Simulation summary

According to r2SCAN meta-GGA, La₂Ir₃PtSn₄ in No. 115 has a bulk modulus B of 125 GPa.

At the DD-RSH-CAM level, Ga on Ge's site in GeTa2O6 in Cc shows a transition level ε(+1/0) measured from the VBM of 2.10 eV, a transition level ε(+1/0) measured down from the CBM of 1.75 eV, a transition level ε(0/-1) measured from the VBM of 2.14 eV and a transition level ε(0/-1) measured down from the CBM of 1.71 eV.

At the HSE06 hybrid DFT level, a C atom occupying an O lattice site paired with a C atom occupying an O lattice site in low quartz (SiO₂) (remark: C_O–C_O(-2) has rearranged away from the named sites) shows a transition level ε(-1/-2) measured from the VBM of 7.25 eV and a transition level ε(-1/-2) measured down from the CBM of 0.54 eV.

According to r2SCAN meta-GGA, the (112̄0) facet of Zr₃O in No. 182 (5.6 Å film) has a density of states N(E) averaged over approximately E_F ± 0.2 eV of 0.782 states/eV per atom.

At the r2SCAN+U level, Fe₂Cr(PO₄)₃ in No. 167 shows an electron effective mass m* of 5.90 m0.

At the HSE06 hybrid DFT level, NiAs-type ScTe in P63/mmc (+3% uniaxial strain along [11-20]) shows a softest optical mode frequency at q = 0 (negative if unstable) of 119.3 1/cm.

According to r2SCAN+rVV10, AgInSe₂(103) on AgGaTe₂(103), fit 3 has an ideal work of adhesion of 1.12 J m⁻², a min. cross-interface atomic distance of 2.43 Å and an interface dipole energy of -0.13 eV.

At the r2SCAN meta-GGA level, a (0001) film of CrAl3 (about 9 Å thick, with Ga for the outermost Al) shows a density of states N(E) averaged over approximately E_F ± 0.2 eV of 0.474 states/eV per atom, a degree of spin polarisation around E_F of -19.05 % and a highest spin magnetic moment among all atomic sites of 3.342 μ_B.

At the r2SCAN with HSE06 band edges level, Al on Sn's site in AlSnSbO6 in P-31c (remark: further charges may be stable) shows a ZPL position for electron capture by a center of charge 0 of 2.15 eV, an E_rel (e⁻ capture at q = 0) of 1.20 eV, an average phonon energy for electron capture in charge state 0 of 63 meV, a S (Huang–Rhys, lower bound) for e⁻ capture at q = 0 of 19.2, a configuration-coordinate crossing-point barrier for electron capture by the 0 charge state of 0.19 eV and a luminescence peak if a centre of charge 0 captures an electron radiatively of 0.94 eV.

At the r2SCAN meta-GGA level, GaCr5Se8 in C2/m shows a number of 4s electrons per gallium atom in filled states of 1.9, a barycentre of the filled part of the Ga 4s band referenced to the valence band edge E_v of -4.94 eV, a number of 4p electrons per gallium atom in filled states of 0.8, a number of 3d electrons per chromium atom in filled states of 4.7, a barycentre of the filled part of the Cr 3d band referenced to the valence band edge E_v of -2.41 eV and a number of 4p electrons per selenium atom in filled states of 4.6.

According to HSE06 hybrid DFT, SnGe7Si4 in P1 has a computed lowest direct band-gap energy E_dir of 0.922 eV.

According to r2SCAN meta-GGA, TiNbAlC in No. 187 has a mean Bader basin volume V_Bader of Ti of 10.0 Å³, a mean Bader basin volume V_Bader of Nb of 14.5 Å³, a mean Bader basin volume V_Bader of Al of 20.2 Å³ and a mean Bader basin volume V_Bader of C of 11.9 Å³.